First-principles data

We ran r²SCAN on Y4RhSe2S in No. 10 and found that its formation energy is -1.78 eV per atom.
We ran r2SCAN+rVV10 on C8H4KNO2 in P21/c and found that its electrons per atom (filled shells, K 3p) is 6.0, its band centre from the valence band top (filled shells, K 3p) is -11.27 eV, its electrons per atom (filled shells, C 2p) is 2.6, its band centre from the valence band top (filled shells, C 2p) is -4.63 eV, its electrons per atom (filled shells, O 2p) is 4.7 and its band centre from the valence band top (filled shells, O 2p) is -2.87 eV.
When Re2SeS3 in No. 44 is calculated with vdW-DF-cx, the density is 8.48 g/cm³ and the energy above competing phases is 26 meV/atom.
When Mo2CoRh in No. 47 is calculated with r²SCAN, the resistivity times mean free path along worst axis is 16.4 ×10⁻¹⁶ Ω m².
We ran r²SCAN on Ag2ScInS4 in No. 82 and found that its strongest infrared line is 345 cm-1, its strongest infrared line's intensity is 923 km/mol, its total infrared intensity is 2539 km/mol and its highest polar longitudinal frequency is 392 cm-1.
When Zr3CoIr2ZnAl2 in No. 38 is calculated with r²SCAN, the states at the Fermi level per eV per atom of its element (Zr 4d) is 0.72, the states at the Fermi level per eV per atom of its element (Co 3d) is 0.61, the states at the Fermi level per eV per atom of its element (Ir 5d) is 0.36, the states at the Fermi level per eV per atom of its element (Zn 3d) is 0.012 and the states at the Fermi level per eV per atom of its element (Al 3p) is 0.41.
When NbCu2 in No. 139 (constrained to the NbNi2 lattice) is calculated with BLYP, the lowest optical phonon at the zone centre (negative if imaginary) is 180.6 cm⁻¹.
When R-3m Ba3V2O8(01-12) on Pnma CaSnO3(001) is calculated with r2SCAN+rVV10, the work of separation is 1.25 J/m², the shortest distance across is 2.36 Å and the interface dipole is -1.15 eV.
When Ti2P in No. 189 is calculated with r²SCAN, the bulk modulus is 166 GPa.
When PdPt3B2 in Pm is calculated with r²SCAN, the formation energy is -0.30 eV per atom.
When the Mn–Si antisite pair in ZrMnSi in No. 62 (charge: 0) is calculated with r²SCAN, the energy to exchange two nearby atoms is 2.86 eV.
We ran r2SCAN with HSE06 band edges on Ge vacancy in ZnGa2GeN4 in I-42m (in equilibrium with the phases into which the crystal would decompose) (remark: further charges may be stable) and found that its formation energy with Fermi level in mid gap is 7.42 eV.